| Formula | Space group | Method | Interband part of Im ε(ω) at a photon energy of 0.5 eV | Interband part of Im ε(ω) at a photon energy of 0.75 eV | Interband part of Im ε(ω) at a photon energy of 1 eV | Interband part of Im ε(ω) at a photon energy of 1.25 eV | Interband part of Im ε(ω) at a photon energy of 1.5 eV | Interband part of Im ε(ω) at a photon energy of 2 eV |
|---|---|---|---|---|---|---|---|---|
| Cu$_3$Te$_2$S | Cmcm | r²SCAN | 27 | 13 | 8.5 | 7.2 | 6.7 | 13 |